Computed values

At the PBEsol+DMFT level, Sr2Ni3P4 (strontium nickel phosphide) [P-4m2, no. 115] shows a γ of 13.158 mJ/(mol K²).